According to r2SCAN, FeRu₄Ir₄ (I4/mmm, tetragonal) has a unit-cell volume of 246.8 Å³ and a number of formula units Z of 2.

According to r²SCAN+U, CuVF7 (P-1) has a unit-cell volume of 237.1 Å³ and a number of formula units Z of 2.